DFT results

DFT-r2SCAN run on rhombohedral calcium metasilicate (CaSiO3) (space group R-3c) finished: cell volume V (hexagonal axes, Z = 6) = 414.4 Å³
PET-OMat-S+D3(BJ) (machine-learned potential) run on orthorhombic Sn2S3Se (space group Pmn21) finished: cell volume V (12 atoms) = 282.5 Å³, volume per atom = 23.54 Å³
r2SCAN+rVV10 run on Ru6Co6CuNi3 (space group Fmm2) finished: cell volume V (64 atoms) = 761.1 Å³, volume per atom = 11.89 Å³
HSE06+D3 run on GaAlSeS (space group P3m1) finished: cell volume V = 94.48 Å³, number of formula units Z = 1, volume per atom = 23.62 Å³
DFT-r2SCAN run on tetragonal potassium hexafluorotantalate (KTaF6) (space group P42/mcm) finished: cell volume V (16 atoms) = 268.1 Å³
DFT-r2SCAN run on Cu2MnFeS4 (space group I-42m) finished: cell volume V = 608.3 Å³, number of formula units Z = 4
MACE-MPA-0 (machine-learned potential) run on monoclinic GaAlN2 (space group Cm) finished: cell volume V (16 atoms) = 179.0 Å³, volume per atom = 11.18 Å³
DFT-r2SCAN run on brezinaite (Cr3S4) (space group C2/m) finished: cell volume V = 234.1 Å³, number of atoms in the cell = 14, volume per atom = 16.72 Å³